Calculations on Ca3RuC4N4 [P-1] with r2SCAN+rVV10 yield a cell volume V (12 atoms) of 179.4 Å³.

Calculations on Fe [Fm-3m] with DFT-PBEsol (remark: doubtful) yield a unit cell volume of 39.46 Å³ and a number of atoms in the cell of 4.

Calculations on Ga5NiSr2Si [Cmcm] with DFT-r2SCAN yield a unit cell volume (36 atoms) of 722.9 Å³.

With DFT-r2SCAN, we obtain for GaNi2Y4Ge4 [C2/m] a conventional cell volume (Z = 2) of 425.5 Å³.

With DFT-PBEsol, we obtain for BaCdOS [P63mc] a volume of the conventional unit cell of 185.2 Å³ and a number of atoms in the cell of 8.

With WC, we obtain for TaNi2Ga [Fm-3m] a volume of the conventional unit cell (16 atoms) of 208.1 Å³ and a volume per atom of 13.00 Å³.

With SevenNet-0 (machine-learned potential), we obtain for Tl3AsS3 [R3m] (remark: doubtful: it relaxed to a cell whose proportions differ from the given one's by over 8%) a conventional cell volume (hexagonal axes, Z = 3) of 618.5 Å³.

Calculations on CaLa4O6 [C2/m] with DFT-r2SCAN yield a unit-cell volume (44 atoms) of 740.5 Å³.

With DFT-PBE, we obtain for WTa7CN5 [Amm2] a volume of the unit cell of 333.8 Å³ and a number of formula units Z of 2.

Calculations on ZrPS [P4/nmm] with DFT-r2SCAN yield a unit cell volume (6 atoms) of 102.2 Å³ and a volume per atom of 17.03 Å³.

Calculations on Sn3SeS5 [P3m1] with rVV10 yield a volume of the unit cell of 217.3 Å³ and a number of atoms in the cell of 9.

Calculations on Bi4Pd3Zr3 [I-43d] with DFT-PBE yield a volume of the conventional unit cell of 905.2 Å³ and a number of formula units Z of 4.